First-principles data

crystal  space group  theory  remark  net moment [μB/formula unit]
Ti4Sb2O  I4/mmm  DFT-r2SCAN  -  0.04
Hf3TiN  C2/m  DFT-r2SCAN  -  0.00
YAlSi  P-62m, #189  DFT-r2SCAN  -  0.00
MnCoPtNi  Pmmm, #47  DFT-PBEsol  another spin order may be lower  4.34
IrCo2Pt  R-3m, #166  DFT-PBEsol  -  3.79
HfFeBC  P4/nmm  DFT (LDA)  not the ground state  1.16
ZrCu2Zn  Fm-3m, #225  r2SCAN+rVV10  -  0.00
MgSO4  I41/amd  DFT-r2SCAN  -  0.00
SrMnF4  I41/a  r2SCAN+U  -  0.00
Ag2ZnSiO4  Pc, #7  r2SCAN+rVV10  -  0.00
Ti2CTe2  P-3m1  r2SCAN+rVV10  -  0.00
Li3NpS4  C2/c, #15  DFT (LDA)  another spin order may be lower  2.0
wurtzstannite Cu2MnGeSe4  -  DFT-r2SCAN  -  0.00
FeAlAs2O8  Pmmm, #47  r2SCAN+U  -  0.00
CuZnO2  Pmma, #51  DFT-r2SCAN  -  0.00
Pt8NiAu  P4/m  SCAN  doubtful; another spin order may be lower  2.11
Cs2PbI2Br2  I4/mmm, #139  r2SCAN+rVV10  -  0.00
Ag2GeSeS2  Cmc21  DFT-r2SCAN  -  0.00
SrPb3S4  R-3m, #166  r2SCAN+rVV10  -  0.00
TaNb8Mo7O32  Fmmm, #69  r2SCAN+U  the magnetic order is undecided  3.02
Cs16Hg7CdI8Br24  Cm, #8  HSEsol  -  0.00
CsCuCl2  R-3m, #166  r2SCAN+rVV10  -  0.00
Y2CrN  C2/m, #12  HSEsol  another spin order may be lower  3.27
KCaMoF6  P-31c, #163  r2SCAN+U  -  3.00
Ba2V2Se5  C2/m, #12  DFT-r2SCAN  -  0.00
NaNi2Al  P63/mmc, #194  DFT-r2SCAN  -  0.00
Sc2PtSn  Fm-3m, #225  DFT-r2SCAN  -  0.00
Hf2TaTiO8  Pm, #6  DFT-HSE06  another spin order may be lower  1.00
Cr2CoGe  F-43m, #216  DFT-r2SCAN  doubtful  1.01
MgMn2Cr2Te5  P63/mmc  DFT-r2SCAN  the magnetic order is undecided  0.00
Zr2Ni2Sn  P4/mbm  DFT-r2SCAN  -  0.00
TiPbCSn  P3m1, #156  rev-vdW-DF2  another spin order may be lower  0.69